DFT results

Crystal; Space group; Method; Result
AgBiTe2; Fd-3m, cubic; DFT (r2SCAN); "unit-cell volume (Z = 16) 1899 Å³; volume per atom 29.67 Å³"
ZrW2O8; C2/m; r2SCAN+rVV10; "unit-cell volume 314.2 Å³; number of atoms in the cell 22"
Nb3O8Rb; Pmmn, orthorhombic; DFT (r2SCAN); "unit-cell volume 388.8 Å³; number of atoms in the cell 24"
AuPd; Imma, orthorhombic; DFT (r2SCAN); unit-cell volume (16 atoms) 259.4 Å³
RhZn3Sb3; P-31m; r2SCAN+rVV10; "unit-cell volume 297.1 Å³; number of atoms in the cell 14"
BBe2F2KO3; R32, rhombohedral; hybrid DFT (HSE06); "unit-cell volume (hexagonal axes, Z = 3) 326.1 Å³; volume per atom 12.08 Å³"
beta-AgMgSb; P4/nmm; DFT (LDA); "unit-cell volume (Z = 2) 124.6 Å³; volume per atom 20.76 Å³"
CoCrP3PdSr; P4mm, tetragonal; DFT (r2SCAN); "unit-cell volume 128.9 Å³; number of atoms in the cell 7"